- W2BiErO9 (Pnma, no. 62): PBEsol volume of the conventional unit cell 701.0 Å³, number of formula units Z 4
- Tl2Hg3Ge2Se8 (C2): r²SCAN+rVV10 volume of the conventional unit cell 854.1 Å³, number of atoms in the cell 30, volume per atom 28.47 Å³